SrSnO3(001) [Pnma]/Pr2O2S(01-11) [P-3m1] | r2SCAN+rVV10 with HSE06 band edges (remark: 4f levels left out) | Ev(SrSnO3) - Ev(Pr2O2S) -1.88 eV | Ec(SrSnO3) - Ec(Pr2O2S) -2.18 eV
Tl3At2Br [Immm] | hybrid DFT (HSE06) | calculated VBM–CBM gap 2.2 eV
Th2N2Te(101) [I4/mmm]/La4O4Se3(100) [Amm2] junction | r2SCAN+rVV10 | work of separation per unit area 1.06 J/m^2 | shortest distance across the interface 2.40 Å | interface dipole potential step ΔV -0.69 eV
GaFeSc [Amm2] | DFT (r2SCAN) | maximum ρλ over the transport axes 41.4 ×10⁻¹⁶ Ω m² | transport spin polarization Pt 25 %
Hg4SSe2Te [I-42m] | PET-MAD-S 1.6+D3(BJ) (machine-learned potential) | G_Hill 12.09 GPa | modulus of elasticity (Hill average) 33.51 GPa | second-order elastic constant C11 56.72 GPa | second-order elastic constant C12 44.40 GPa | second-order elastic constant C13 44.82 GPa | second-order elastic constant C33 56.76 GPa
Al6ZnMgEu2 [C222], ε_biax = +3% in the (100) plane | hybrid DFT (HSE06) | spin polarisation in the vicinity of the Fermi level -1.03 % | maximum site-projected spin moment 6.991 μB | energy relative to the unstrained structure 15.59 meV atom⁻¹ | average in-plane stress (tensile positive) 3.591 GPa
ZnAl4Sb4S [R3m] | DFT (r2SCAN) | lowest ω_opt(Γ) (< 0 if imaginary) 39.73 cm⁻¹
C13H18N2O4 [Cc] | r2SCAN+rVV10 | C44 3.0 GPa | C55 8.9 GPa | C66 4.5 GPa | C15 0.1 GPa | C25 -1.0 GPa | C35 -9.2 GPa
Zr3SiO8 [I-42m], (001) surface, ending in 2 O over 2 Zr, from the bulk band edges | hybrid DFT (HSE06) | conduction band minimum below the vacuum level 3.1 eV
Ni3Se4O10Cl2 [C2/m] | r2SCAN+U | C44 33.6 GPa | C55 33.3 GPa | C66 26.6 GPa | C15 6.2 GPa | C25 9.4 GPa | C35 11.7 GPa
Pt7Ca3B2 [R-3m] | DFT (r2SCAN) | unscreened Drude plasma frequency ħω_p 3.17 eV | minimum unscreened plasma energy over polarizations 2.70 eV | −ε′/ε″ (633 nm) 0.46 | opaque-surface solar absorptance α_sol 39 % | luminous transmittance of a 10 nm thick film 28 % | hyperbolic spectral bandwidth Δ(ħω) 0.00 eV
UO2Cl2 [Pnma], Cl on O's site, site 4c at 0.3 0.25 0.94, in equilibrium with the phases into which the crystal would decompose | r2SCAN with HSE06 band edges | formation energy (EF = Eg/2) 0.53 eV
Nb3Ta3Zr2O12 [P1] | DFT (PBEsol) (remark: doubtful: two programs disagree under PBEsol) | effective mass of electrons 2.34 m_0
AuPtRuV [Pmmm], (100) in-plane biaxial strain of +3%, no out-of-plane cell relaxation | PBEsol+DMFT | maximum PM-phase persistent d-shell moment 0.824 μB | instantaneous d-shell moment (maximum over sites) 2.052 μB | m*/m_band 1.591
MnCoAl5 [P4/mmm] | DFT (r2SCAN) | maximum ρλ over the transport axes 16.1 ×10⁻¹⁶ Ω m² | transport spin polarization Pt 32 %
YZnAl4 [Cmcm] | DFT (r2SCAN) | ⟨V_Bader⟩(Y) 16.5 Å³ | ⟨V_Bader⟩(Zn) 23.1 Å³ | ⟨V_Bader⟩(Al) 17.5 Å³
Sn5Au6 [C2/c], ε_biax = -0.75% in the (001) plane | hybrid DFT (HSE06) | near-Fermi-level density of states (DOS, window half-width ≈ 0.4 eV) 0.318 states/eV per atom | energy relative to the unstrained structure 0.052 meV atom⁻¹ | average in-plane stress (tensile positive) -0.171 GPa
Al2CaSrSi2N6 [P1] | hybrid DFT (HSE06) | calculated VBM–CBM gap 4.6 eV
RhPtF6 [C2] | DFT (r2SCAN) | ⟨V_Bader⟩(Pt) 14.3 Å³ | ⟨V_Bader⟩(Rh) 11.8 Å³ | ⟨V_Bader⟩(F) 11.9 Å³
CuNi4Y [P-6m2] | DFT (r2SCAN) | K0 157 GPa
InCr2Y6N3 [C2/m] | hybrid DFT (HSE06) (remark: not the ground state) | net spin moment 0.7 Bohr magnetons per atom
GaTa2C MAX phase [P6_3/mmc], T = 300 K | DFT (r2SCAN) (remark: metallic, and in good metals electrons carry most of the heat; the lattice part leaves out scattering by electrons, so may be too high) | Wiedemann–Franz electronic thermal conductivity at 300 K 38 W m⁻¹ K⁻¹ | κph ∥ a 22 W m⁻¹ K⁻¹ | κL along b 22 W m⁻¹ K⁻¹ | lattice thermal conductivity κl in the c direction 15 W m⁻¹ K⁻¹
CuAlS2 (copper aluminum disulfide) [P6_3/mmc] | DFT (r2SCAN) | lowest ω_opt(Γ) (< 0 if imaginary) 26.02 cm⁻¹ | orientationally averaged electronic relative permittivity εr,∞ 6.266 | isotropically averaged refractive index n(λ → ∞) 2.503; vs experiment: CuAlS2 (chalcopyrite, I-42d): refractive index 2.4
InK3I4 [I4/mmm], +1% uniaxial strain parallel to [100] | DFT (PBEsol) | calculated Eg^dir 2.073 eV
beta-tellurium dioxide, Cl_O, Wyckoff position 8c at (0.21, 0.08, 0.67) | r2SCAN+rVV10 with HSE06 band edges | zero-phonon transition energy for hole capture by the q = -1 defect 2.52 eV | reorganization energy for hole capture by the q = -1 defect 0.74 eV | average vibrational quantum for hole capture by a center of charge -1 52 meV | lower limit on the Huang–Rhys factor for hole capture by a center of charge -1 14.2 | classical activation barrier to radiationless hole capture at a centre of charge -1 1.07 eV | Eem (radiative h⁺ capture, initial charge -1) 1.78 eV
PtGaAlCu6O8 [F-43m] | MACE-MPA-0 (machine-learned potential) | E_form -0.9 eV/atom
CuPSe [Pnma] | PET-MAD-S 1.6 (machine-learned potential) (remark: metallic, and in good metals electrons carry most of the heat; the lattice part leaves out scattering by electrons, so may be too high) | lowest ω_opt(Γ) (< 0 if imaginary) 46.04 cm⁻¹ | average κL at 300 K 7.138 W m⁻¹ K⁻¹ | orientation-averaged phonon thermal conductivity at 300 K for isotopically pure material 7.223 W m⁻¹ K⁻¹
MnK2PO3F4 [P2_1/c] | r2SCAN+U | C44 12.3 GPa | C55 11.9 GPa | C66 9.1 GPa | C15 -2.2 GPa | C25 6.1 GPa | C35 -1.0 GPa
Ga2Pd2Mg [P4/mbm] | DFT (r2SCAN) | ε2^inter(0.5 eV) 29 | ε2^inter(0.75 eV) 35 | ε2^inter(1 eV) 44 | ε2^inter(1.25 eV) 33 | ε2^inter(1.5 eV) 24 | ε2^inter(2 eV) 17
AuRh4La2As3 [P-4m2] | DFT (r2SCAN) | maximum ρλ over the transport axes 36.8 ×10⁻¹⁶ Ω m²
TcHo4Rb4Ge [P-1] | DFT (r2SCAN) | E_form -0.2 eV/atom
Rh2NiLaB [P4/mmm] | DFT (r2SCAN) | unscreened Drude plasma frequency ħω_p 2.87 eV | minimum unscreened plasma energy over polarizations 2.25 eV | lowest plasmon energy 13.61 eV | opaque-surface solar absorptance α_sol 48 % | luminous transmittance of a 10 nm thick film 19 % | hyperbolic spectral bandwidth Δ(ħω) 0.00 eV